formula & symmetry & theory & density of states at the Fermi level [per eV per atom] \\
\hline
Fe$_2$Ge & P$\bar{6}$2m & r2SCAN & 0.40 \\
CaIrSi2 & Cmcm & r2SCAN & 0.33 \\
La6IrSe3S2 & C2/m & r2SCAN+rVV10 & 0.52 \\
NaPd$_4$P$_2$ & Cmmm & r2SCAN & 0.34 \\
Pd$_6$PtAu & C2/m & r2SCAN & 1.25 \\
Ba$_3$Au$_2$Al$_9$ & Immm & r2SCAN & 0.27 \\
IrPd$_2$Al$_4$ & Cmmm & r2SCAN & 0.27 \\
BaFeF$_6$ & R$\bar{3}$m & r2SCAN+U & 0.52 \\
Fe$_2$Ni$_8$Pd & C2/m & r2SCAN & 0.83 \\
V$_6$Ni$_7$ & R$\bar{3}$m & r2SCAN & 0.96 \\
TiRh6Al & P4/mmm & r2SCAN & 0.80 \\
ScPd$_6$Zn$_3$ & P2$_1$/m & r2SCAN & 0.26 \\